compound & space group & method & result \\
\hline
Ba$_{3}$Sb$_{4}$O & P2$_{1}$/c & r2SCAN+rVV10 shifted to the HSE06 gap & computed absorption threshold measured from the band-gap energy 0.08 eV; photon energy at which the direct absorption coefficient reaches 10 μm⁻¹ 1.37 eV; α$_{dir}$(589 nm) 31 per μm; limiting efficiency of a 0.5-micrometre-thick solar cell based on the direct absorption spectrum 22.7 % \\
CaBe$_{2}$P$_{2}$ & P$\bar{3}$m1 & r2SCAN shifted to the HSE06 gap & computed absorption threshold measured from the band-gap energy 1.18 eV; photon energy at which the direct absorption coefficient reaches 10 μm⁻¹ 2.90 eV; α$_{dir}$(589 nm) 0.00 per μm; limiting efficiency of a 0.5-micrometre-thick solar cell based on the direct absorption spectrum 6.7 % \\
AuRuF$_{6}$ & R$\bar{3}$ & r2SCAN shifted to the HSE06 gap & computed absorption threshold measured from the band-gap energy 0.09 eV; photon energy at which the direct absorption coefficient reaches 10 μm⁻¹ 1.09 eV; α$_{dir}$(589 nm) 0.95 per μm; limiting efficiency of a 0.5-micrometre-thick solar cell based on the direct absorption spectrum 26.1 % \\
Tl6Se2S & C2/m & r2SCAN+rVV10 shifted to the HSE06 gap & computed absorption threshold measured from the band-gap energy 0.60 eV; photon energy at which the direct absorption coefficient reaches 10 μm⁻¹ 1.63 eV; α$_{dir}$(589 nm) 27 per μm; limiting efficiency of a 0.5-micrometre-thick solar cell based on the direct absorption spectrum 15.4 % \\
BaCd$_{2}$As$_{2}$S$_{6}$ & Cmce & r2SCAN+rVV10 shifted to the HSE06 gap & computed absorption threshold measured from the band-gap energy 0.34 eV; photon energy at which the direct absorption coefficient reaches 10 μm⁻¹ 3.44 eV; α$_{dir}$(589 nm) 0.00 per μm; limiting efficiency of a 0.5-micrometre-thick solar cell based on the direct absorption spectrum 6.3 % \\
VN$_{3}$S$_{2}$Cl$_{2}$ & P$\bar{1}$ & r2SCAN+rVV10 shifted to the HSE06 gap & computed absorption threshold measured from the band-gap energy 0.14 eV; photon energy at which the direct absorption coefficient reaches 10 μm⁻¹ 1.91 eV; α$_{dir}$(589 nm) 13 per μm; limiting efficiency of a 0.5-micrometre-thick solar cell based on the direct absorption spectrum 25.4 % \\
NbVS4 & Cmm2 & r2SCAN+rVV10 shifted to the HSE06 gap & computed absorption threshold measured from the band-gap energy 0.11 eV; photon energy at which the direct absorption coefficient reaches 10 μm⁻¹ 1.15 eV; α$_{dir}$(589 nm) 17 per μm; limiting efficiency of a 0.5-micrometre-thick solar cell based on the direct absorption spectrum 28.8 % \\
ZrIBr & P2$_{1}$/m & r2SCAN+rVV10 shifted to the HSE06 gap & computed absorption threshold measured from the band-gap energy 0.14 eV; α$_{dir}$(589 nm) 13 per μm; limiting efficiency of a 0.5-micrometre-thick solar cell based on the direct absorption spectrum 17.6 % \\